We ran r2SCAN on rhombohedral Ag$_{6}$SiF$_{12}$ (R$\bar{3}$, no. 148) and found that its C$_{v}$(50 K) is 158 J/(mol K), its C$_{v}$(100 K) is 262 J/(mol K), its C$_{v}$(200 K) is 369 J/(mol K), its C$_{v}$(298 K) is 414 J/(mol K), its C$_{v}$(600 K) is 456 J/(mol K) and its C$_{v}$(1000 K) is 467 J/(mol K).

When tetragonal AgCu$_{3}$O$_{4}$ (P4$_{2}$/m, no. 84) is calculated with r2SCAN, the C$_{v}$(50 K) is 32.0 J/(mol K), the C$_{v}$(100 K) is 74.4 J/(mol K), the C$_{v}$(200 K) is 132.0 J/(mol K), the C$_{v}$(298 K) is 160.8 J/(mol K), the C$_{v}$(600 K) is 188.0 J/(mol K) and the C$_{v}$(1000 K) is 195.2 J/(mol K).

When hexagonal ScMnGe (P$\bar{6}$2m, no. 189) is calculated with r2SCAN, the C$_{v}$(50 K) is 15.3 J/(mol K), the C$_{v}$(100 K) is 43.8 J/(mol K), the C$_{v}$(200 K) is 64.5 J/(mol K), the C$_{v}$(298 K) is 69.9 J/(mol K), the C$_{v}$(600 K) is 73.5 J/(mol K) and the C$_{v}$(1000 K) is 74.4 J/(mol K).

When monoclinic Nd$_{2}$O$_{2}$(O$_{2}$) (C2/m, no. 12) is calculated with r2SCAN, the C$_{v}$(50 K) is 19.8 J/(mol K), the C$_{v}$(100 K) is 54.6 J/(mol K), the C$_{v}$(200 K) is 100.8 J/(mol K), the C$_{v}$(298 K) is 121.8 J/(mol K), the C$_{v}$(600 K) is 141.0 J/(mol K) and the C$_{v}$(1000 K) is 146.4 J/(mol K).

We ran r2SCAN on orthorhombic CaMg$_{2}$Ti$_{2}$O$_{7}$ (Cmc2$_{1}$, no. 36) and found that its C$_{v}$(50 K) is 18 J/(mol K), its C$_{v}$(100 K) is 74 J/(mol K), its C$_{v}$(200 K) is 175 J/(mol K), its C$_{v}$(298 K) is 227 J/(mol K), its C$_{v}$(600 K) is 277 J/(mol K) and its C$_{v}$(1000 K) is 290 J/(mol K).

We ran r2SCAN+rVV10 on monoclinic nickel phosphorus trisulfide (C2/m, no. 12) and found that its C$_{v}$(50 K) is 0.45 k_B per atom, its C$_{v}$(100 K) is 1.30 k_B per atom, its C$_{v}$(200 K) is 2.19 k_B per atom, its C$_{v}$(298 K) is 2.55 k_B per atom, its C$_{v}$(600 K) is 2.86 k_B per atom and its C$_{v}$(1000 K) is 2.95 k_B per atom.

We ran r2SCAN on monoclinic YAg(CO$_{3}$)$_{2}$ (C2/c, no. 15) and found that its C$_{v}$(50 K) is 44 J/(mol K), its C$_{v}$(100 K) is 91 J/(mol K), its C$_{v}$(200 K) is 135 J/(mol K), its C$_{v}$(298 K) is 161 J/(mol K), its C$_{v}$(600 K) is 207 J/(mol K) and its C$_{v}$(1000 K) is 230 J/(mol K).

We ran r2SCAN on Cr2S3 (P-31c) and found that its C$_{v}$(50 K) is 13.5 J/(mol K), its C$_{v}$(100 K) is 49.5 J/(mol K), its C$_{v}$(200 K) is 93.5 J/(mol K), its C$_{v}$(298 K) is 109.0 J/(mol K), its C$_{v}$(600 K) is 120.5 J/(mol K) and its C$_{v}$(1000 K) is 123.0 J/(mol K).

We ran r2SCAN on triclinic La$_{6}$CrGe$_{2}$S$_{14}$ (P1, no. 1) and found that its C$_{v}$(50 K) is 147 J/(mol K), its C$_{v}$(100 K) is 329 J/(mol K), its C$_{v}$(200 K) is 481 J/(mol K), its C$_{v}$(298 K) is 527 J/(mol K), its C$_{v}$(600 K) is 561 J/(mol K) and its C$_{v}$(1000 K) is 568 J/(mol K).

When orthorhombic cesium chromate (Cs2CrO4) (Pnma, no. 62) is calculated with r2SCAN, the C$_{v}$(50 K) is 65.1 J/(mol K), the C$_{v}$(100 K) is 93.8 J/(mol K), the C$_{v}$(200 K) is 121.8 J/(mol K), the C$_{v}$(298 K) is 137.9 J/(mol K), the C$_{v}$(600 K) is 161.0 J/(mol K) and the C$_{v}$(1000 K) is 168.7 J/(mol K).

When C15 RbBi$_{2}$ is calculated with r2SCAN+rVV10, the C$_{v}$(50 K) is 57.6 J/(mol K), the C$_{v}$(100 K) is 69.9 J/(mol K), the C$_{v}$(200 K) is 73.5 J/(mol K), the C$_{v}$(298 K) is 74.1 J/(mol K), the C$_{v}$(600 K) is 74.7 J/(mol K) and the C$_{v}$(1000 K) is 74.7 J/(mol K).

When AuAsSe (Pca21) is calculated with r2SCAN+rVV10, the C$_{v}$(50 K) is 28.2 J/(mol K), the C$_{v}$(100 K) is 51.3 J/(mol K), the C$_{v}$(200 K) is 67.2 J/(mol K), the C$_{v}$(298 K) is 71.1 J/(mol K), the C$_{v}$(600 K) is 73.8 J/(mol K) and the C$_{v}$(1000 K) is 74.4 J/(mol K).

When monoclinic Cu$_{8}$Ga$_{2}$Al (C2/m, no. 12) is calculated with r2SCAN, the C$_{v}$(50 K) is 70 J/(mol K), the C$_{v}$(100 K) is 174 J/(mol K), the C$_{v}$(200 K) is 241 J/(mol K), the C$_{v}$(298 K) is 258 J/(mol K), the C$_{v}$(600 K) is 271 J/(mol K) and the C$_{v}$(1000 K) is 273 J/(mol K).

We ran r2SCAN on NASICON-type magnesium titanium phosphate (MgTi4(PO4)6) and found that its C$_{v}$(50 K) is 66 J/(mol K), its C$_{v}$(100 K) is 203 J/(mol K), its C$_{v}$(200 K) is 424 J/(mol K), its C$_{v}$(298 K) is 556 J/(mol K), its C$_{v}$(600 K) is 749 J/(mol K) and its C$_{v}$(1000 K) is 822 J/(mol K).

When Al5As3Se3 (Pmm2) is calculated with r2SCAN, the C$_{v}$(50 K) is 67 J/(mol K), the C$_{v}$(100 K) is 136 J/(mol K), the C$_{v}$(200 K) is 214 J/(mol K), the C$_{v}$(298 K) is 243 J/(mol K), the C$_{v}$(600 K) is 266 J/(mol K) and the C$_{v}$(1000 K) is 272 J/(mol K).

When TbMn2Si2 (I4/mmm) is calculated with r2SCAN, the C$_{v}$(50 K) is 23.5 J/(mol K), the C$_{v}$(100 K) is 62.0 J/(mol K), the C$_{v}$(200 K) is 99.5 J/(mol K), the C$_{v}$(298 K) is 112.0 J/(mol K), the C$_{v}$(600 K) is 121.5 J/(mol K) and the C$_{v}$(1000 K) is 123.5 J/(mol K).